r²SCAN + SOC predicts that C10H11F3O2S (P21, #4) has a valence-band spin splitting of 0.00 meV and a conduction-band spin splitting of 0.00 meV.
r²SCAN + SOC predicts that Na2Au2P2S6 (C2) has a valence-band spin splitting of 15 meV and a conduction-band spin splitting of 58 meV.
r²SCAN + SOC predicts that C8H8O4W (Aea2) has a valence-band spin splitting of 26 meV, a linear-in-k valence-band spin-splitting parameter of 0.16 eV Å and a conduction-band spin splitting of 0.00 meV.
r²SCAN + SOC predicts that RbLiPbCl6 (P312, #149) has a valence-band spin splitting of 15 meV, a linear-in-k valence-band spin-splitting parameter of 0.06 eV Å and a conduction-band spin splitting of 0.00 meV.
r²SCAN + SOC predicts that BaTlInAs2 (C2/m) has a valence-band spin splitting of 0.00 meV, a linear-in-k valence-band spin-splitting parameter of 0.00 eV Å, a conduction-band spin splitting of 0.00 meV and a conduction-band spin-splitting coefficient α of 0.00 eV Å.
r²SCAN + SOC predicts that K6ZnS4 (P63mc, #186) has a valence-band spin splitting of 6 meV, a linear-in-k valence-band spin-splitting parameter of 0.06 eV Å and a conduction-band spin splitting of 0.00 meV.
r²SCAN + SOC gives Pd(NO3)2·2H2O (P21/c, #14) a valence-band spin splitting of 0.00 meV, a linear-in-k valence-band spin-splitting parameter of 0.00 eV Å, a conduction-band spin splitting of 0.00 meV and a conduction-band spin-splitting coefficient α of 0.00 eV Å.
r²SCAN + SOC gives Li7Cu2N3 (R-3m, #166) a valence-band spin splitting of 0.00 meV, a linear-in-k valence-band spin-splitting parameter of 0.00 eV Å, a conduction-band spin splitting of 0.00 meV and a conduction-band spin-splitting coefficient α of 0.00 eV Å.
r²SCAN + SOC gives Cs3InP2 (P-1) a valence-band spin splitting of 0.00 meV, a linear-in-k valence-band spin-splitting parameter of 0.00 eV Å, a conduction-band spin splitting of 0.00 meV and a conduction-band spin-splitting coefficient α of 0.00 eV Å.
r²SCAN + SOC predicts that Na4Ag2SbP (Amm2, #38) has a valence-band spin splitting of 0.00 meV, a conduction-band spin splitting of 15 meV and a conduction-band spin-splitting coefficient α of 0.27 eV Å.
r²SCAN + SOC predicts that Li2Mg(SeO3)2 (P-3, #147) has a valence-band spin splitting of 0.00 meV, a linear-in-k valence-band spin-splitting parameter of 0.00 eV Å, a conduction-band spin splitting of 0.00 meV and a conduction-band spin-splitting coefficient α of 0.00 eV Å.
r²SCAN + SOC gives K2TlGa3F12 (R-3m, #166) a valence-band spin splitting of 0.00 meV, a linear-in-k valence-band spin-splitting parameter of 0.00 eV Å, a conduction-band spin splitting of 0.00 meV and a conduction-band spin-splitting coefficient α of 0.00 eV Å.
r²SCAN + SOC predicts that Y(SeO3)Cl (Pnma, #62) has a valence-band spin splitting of 0.00 meV, a linear-in-k valence-band spin-splitting parameter of 0.00 eV Å, a conduction-band spin splitting of 0.00 meV and a conduction-band spin-splitting coefficient α of 0.00 eV Å.
r²SCAN + SOC predicts that CdSb-type zinc monoarsenide has a valence-band spin splitting of 0.00 meV, a linear-in-k valence-band spin-splitting parameter of 0.00 eV Å, a conduction-band spin splitting of 0.00 meV and a conduction-band spin-splitting coefficient α of 0.00 eV Å.
r²SCAN + SOC gives SbPO4 (Cmcm) a valence-band spin splitting of 0.00 meV, a linear-in-k valence-band spin-splitting parameter of 0.00 eV Å, a conduction-band spin splitting of 0.00 meV and a conduction-band spin-splitting coefficient α of 0.00 eV Å.
r²SCAN + SOC predicts that C10H9CuN2O8 (P-1, #2) has a valence-band spin splitting of 0.00 meV, a linear-in-k valence-band spin-splitting parameter of 0.00 eV Å, a conduction-band spin splitting of 0.00 meV and a conduction-band spin-splitting coefficient α of 0.00 eV Å.